First-principles data

a-Ge–As–Te–Se (27 at.% Ge, 25 at.% As, 29 at.% Te and 19 at.% Se) by r2SCAN (remark: a learned potential made the glass) → ε_s 19.120
a-Ge–As–Te–Se (33 at.% Ge, 27 at.% As, 22 at.% Te and 18 at.% Se) by r2SCAN (remark: a learned potential made the glass) → ε_s 20.701